DFT results

Crystal & Space group & Case & Method & Sn isomer shift relative to CaSnO$_{3}$ or SnO$_{2}$ [mm/s] & Mössbauer quadrupole splitting of tin [mm/s] & tin electric field gradient (V$_{zz}$) [×10²¹ V/m²] & Sn-site field-gradient asymmetry parameter \\
\hline
Ca1 In3 Sn1 & #63 & 119Sn Mössbauer effect & r2SCAN meta-GGA & 2.23 & 0.59 & -7.07 & 0.05 \\
Ba1 Pd1 Sb1 Sn1 & #63 & 119Sn Mössbauer effect & r2SCAN+rVV10 & 1.96 & 1.13 & -13.4 & 0.28 \\
Pt7AlSn2 & I4/mmm & 119Sn Mössbauer spectrum & r2SCAN meta-GGA & 1.41 & 0.64 & -7.78 & 0.00 \\
TlSnAsTe3 & P21/m & 119Sn Mössbauer spectrum & r2SCAN+rVV10 & 3.22 & -0.08 & 0.89 & 0.89 \\